LaScO3/Ca0.5Pb0.5TiO3 on SrSn0.25Ti0.75O3(001)
functional: a dielectric-dependent hybrid + SOC
valence-band offset (LaScO<sub>3</sub> minus Ca<sub>0.5</sub>Pb<sub>0.5</sub>TiO<sub>3</sub>): -1.345 eV
calculated band gap of LaScO<sub>3</sub>: 6.212 eV
calculated band gap of Ca<sub>0.5</sub>Pb<sub>0.5</sub>TiO<sub>3</sub>: 2.298 eV

KTa<sub>0.25</sub>Sb<sub>0.75</sub>O<sub>3</sub>–KTaO<sub>3</sub> heterointerface, coherently strained to (001)-oriented SrTiO<sub>3</sub>
functional: a dielectric-dependent hybrid + SOC
valence-band offset (KTa<sub>0.25</sub>Sb<sub>0.75</sub>O<sub>3</sub> minus KTaO<sub>3</sub>): -0.362 eV
calculated band gap of KTa<sub>0.25</sub>Sb<sub>0.75</sub>O<sub>3</sub>: 3.58 eV
calculated band gap of KTaO<sub>3</sub>: 3.85 eV